Computed values

r2SCAN predicts that In3BP3Sb (space group P3m1, trigonal) has a unit cell volume (8 atoms) of 194.5 Å³. PBEsol predicts that Ge3Se5 (space group P-3m1, trigonal) has a unit cell volume (Z = 1) of 175.7 Å³ and a volume per atom of 21.96 Å³. r2SCAN+U predicts that WMoO6 (space group P1, triclinic) has a unit cell volume of 213.0 Å³ and a number of formula units Z of 2. rVV10 gives tungsten disulfide (space group R-3m, rhombohedral) a unit cell volume (hexagonal axes) of 166.9 Å³, a number of atoms in the cell of 9 and a volume per atom of 18.54 Å³. r2SCAN+rVV10 gives Rb2SnSb2Se6 (space group P-3, trigonal) a unit cell volume (Z = 1) of 351.1 Å³. MEAM (force field) gives Al3Co (space group Pm-3m, cubic) a unit cell volume (Z = 1) of 55.24 Å³ and a volume per atom of 13.81 Å³. PBEsol gives ordered Zr0.5Hf0.5O2 (space group P4/mmm, tetragonal) a unit cell volume (6 atoms) of 64.54 Å³ and a volume per atom of 10.76 Å³. r2SCAN-L predicts that MnZn (space group P4/mmm, tetragonal) has a unit cell volume (2 atoms) of 27.36 Å³. PBEsol gives Ba2SrAs2O8 (space group R-3m, rhombohedral) a unit cell volume (hexagonal axes, Z = 3) of 585.7 Å³. HSE06 gives Sr3Si5 (space group P-62m) a unit cell volume of 202.7 Å³ and a number of formula units Z of 1. r2SCAN+D3(BJ) gives gamma-Ge3N4 (space group Fd-3m) a unit cell volume of 549.5 Å³ and a number of formula units Z of 8. PBE predicts that ErTi3Bi4 (space group Fmmm, orthorhombic) has a unit cell volume (Z = 8) of 1518 Å³ and a volume per atom of 23.72 Å³. PBE predicts that W6AlSi (space group Pm-3, cubic) has a unit cell volume of 123.0 Å³, a number of formula units Z of 1 and a volume per atom of 15.38 Å³. MACE-MPA-0 (machine-learned potential) predicts that TiPt2CoSi4 (space group Pm, monoclinic) has a unit cell volume of 115.8 Å³ and a number of formula units Z of 1. MACE-MPA-0 (machine-learned potential) predicts that cubic Laves phase ZrCo2 has a unit cell volume of 333.3 Å³, a number of atoms in the cell of 24 and a volume per atom of 13.89 Å³. r2SCAN gives CsIrPoO6 (space group Imma, orthorhombic) a unit cell volume of 579.6 Å³ and a number of atoms in the cell of 36. HSE12 gives Sc2SnO5 (space group Cmc21, orthorhombic) a unit cell volume (32 atoms) of 374.5 Å³. PET-MAD-S 1.6 (machine-learned potential) gives Li2InGa4 (space group C2/m, monoclinic) (remark: doubtful: it relaxed to a cell whose proportions differ from the given one's by over 8%) a unit cell volume (14 atoms) of 258.9 Å³. r2SCAN-L predicts that scandium disilicide (space group I4/mmm, tetragonal) has a unit cell volume (6 atoms) of 100.4 Å³. rVV10 gives ZrMoS4 (space group Pm, monoclinic) a unit cell volume of 121.6 Å³, a number of formula units Z of 1 and a volume per atom of 20.27 Å³. HSE06 predicts that RbLiCd3O4 (space group Cm, monoclinic) has a unit cell volume (18 atoms) of 280.8 Å³ and a volume per atom of 15.60 Å³. r2SCAN+rVV10 gives C17H14CuN5S (space group P-1) a unit cell volume (76 atoms) of 786.6 Å³. HSE06 predicts that silicon disulfide (space group Pnnm, orthorhombic) has a unit cell volume of 101.3 Å³ and a number of formula units Z of 2. rVV10 gives ZrMoTe4 (space group P-6m2, hexagonal) a unit cell volume (6 atoms) of 174.6 Å³.